Simulation summary

formula & symmetry & method & unit cell volume [Å³] & number of formula units Z & volume per atom [Å³] \\
\hline
TiFeLiO$_4$ & Imma & PBE+U & 303.5 & 4 & 10.84 \\